Simulation summary

## fluorite-type calcium fluoride, Ag_{i} diffusion, q=+1
HSE06 results
remark: r2SCAN's barrier changed by -0.33 eV from the smaller supercell to the larger, so it may not be converged in the cell's size
barrier to long-range migration in three dimensions: 2.06 eV

## orthorhombic V3Pd2Pt3 (#71)
r²SCAN results
Bader volume averaged over V sites: 9.8 Å^3
Bader volume averaged over Pd sites: 15.5 Å^3
Bader volume averaged over Pt sites: 18.8 Å^3

## amorphous (SiO2)0.9(SrO)0.1
r2SCAN with HSE06's shift results
remark: a learned potential made the glass
theoretical optical band gap Eg from the Tauc plot: 7.08 eV
refractive index at 633 nm: 1.496

## monoclinic CuSH (#4)
r2SCAN+rVV10 results
NN H–S separation: 1.36 Å
NN Cu–S separation: 2.19 Å

## tetragonal Hf2Zn (#139)
r²SCAN results
avg. on-site spring constant k of Hf: 149 N/m
avg. on-site spring constant k of Zn: 79 N/m

## orthorhombic ordered In1.5Ga0.5F3 (#69), conduction electrons
r2SCAN + SOC results
max. power factor/τ (T = 300 K): 19 ×10¹⁰ W/(m K² s)
max. power factor/τ (T = 600 K): 49 ×10¹⁰ W/(m K² s)
max. power factor/τ (T = 900 K): 74 ×10¹⁰ W/(m K² s)

## P41212 SiO2(100) on R-3m KNdTe2(10-14)
r2SCAN+rVV10 results
d_min (film–substrate): 2.13 Å

## monoclinic Y4BiTe2Se (#10)
r2SCAN+rVV10 results
stiffness matrix element C11: 117 GPa
stiffness matrix element C12: 36.4 GPa
stiffness matrix element C13: 53.3 GPa
stiffness matrix element C22: 115 GPa
stiffness matrix element C23: 54.8 GPa
stiffness matrix element C33: 95.1 GPa

## hexagonal tungsten(VI) oxide (#168), temperature: 300
Boltzmann equation in r2SCAN results
average lattice thermal conductivity at room temperature from the Boltzmann transport equation with r2SCAN: 4.85 W m-1 K-1
worst-direction phonon thermal conductivity kph at room temperature (Boltzmann transport, r2SCAN): 2.72 W m-1 K-1
ratio of κL in the most conductive direction to that in the least conductive at room temperature (Boltzmann transport, r²SCAN): 3.35
average phonon linewidth-to-frequency ratio at room temperature from the Boltzmann transport equation with r2SCAN: 1.98 %
wave-like tunneling fraction of the lattice thermal conductivity at room temperature from the Boltzmann transport equation with r2SCAN: 16.51 %

## trigonal ordered CuGa0.5Al0.5O2 (#164)
r2SCAN, of the electrons alone, at long wavelengths results
birefringence δ: 0.331
index of refraction: 2.314

## orthorhombic KPb2F5 (#63)
r2SCAN shifted to the HSE06 gap + SOC results
static refractive index n(0): 1.61
optical permittivity ε_opt: 2.58
refractive index at 589 nm: 1.64
double refraction at long wavelengths: 0.007
birefringence at a wavelength of 589 nm: 0.014
νd: 26

## LaPt2Al (Pnma)
r²SCAN results
lanthanum 5d density of states at the Fermi energy per eV per lanthanum atom: 0.67
lanthanum 4f density of states at the Fermi energy per eV per lanthanum atom: 0.095
platinum 5d density of states at the Fermi energy per eV per platinum atom: 0.20
aluminum 3p density of states at the Fermi energy per eV per aluminum atom: 0.62

## monoclinic Cd3Zn3SeOTe4 (#8)
MACE-MPA-0 (machine-learned potential) results
cell volume per atom: 29 Å³/atom

## tetragonal CaSnN2 (#122)
r2SCAN+rVV10 results
magnetic moment per atom: 0.0 μB/atom

## alpha-Sr2CrO4 (I4/mmm)
PBEsol results
magnetic moment per atom: 0.3 μB/atom

## rhombohedral ordered Sn0.5Ge0.5NbP3O12 (#146), (0001)-oriented surface
r²SCAN results
surface energy: 1.2 J m⁻²

## monoclinic Sr2Ag (#12)
r²SCAN results
cell volume per atom: 40 Å³/atom

## monoclinic silver tetrachloroaurate (#15), lithium atom occupying a silver lattice site (Li_{Ag}), chemical potential limit: equilibrium with host decomposition phases
r2SCAN+rVV10 with HSE06 band edges results
energy of formation for net charge +1 with the electron chemical potential at the VBM: -0.14 eV
energy of formation for net charge 0 with the electron chemical potential at the VBM: 0.09 eV

## orthorhombic ordered Hf1.5Ti0.5N (#38), (001)-plane biaxial strain: +0.5%
PBEsol results
cell volume per atom: 14 Å³/atom

## tetragonal ScCo4Ga3 (#123)
r²SCAN results
magnetic moment per atom: 0.0 μB/atom

## Ti2Te3 (P21/m)
r2SCAN+rVV10 results
theoretical energy band gap: 0.0 eV

## hexagonal MnNi5 (#187)
HSE06 results
cell volume per atom: 12 Å³/atom

## tetragonal TaMoIr6 (#123)
r²SCAN results
formation energy per atom: -0.5 eV atom⁻¹

## cubic ordered Hg0.125Cd0.875Te (#216)
r2SCAN + SOC results
remark: The undoped crystal's own electrons and holes change the coefficient by 10 μV/K or more up to 10¹⁸ per cm³ at 900 K, and the second set's often at heavier doping and lower temperature too. Those values hang on the gap, and on giving electrons and holes the same relaxation time. r2SCAN usually makes a gap too narrow. HSE06 gives these bands a gap of 1.00 eV
intrinsic thermopower at 600 K: -385 μV K⁻¹
intrinsic thermopower at 900 K: -250 μV K⁻¹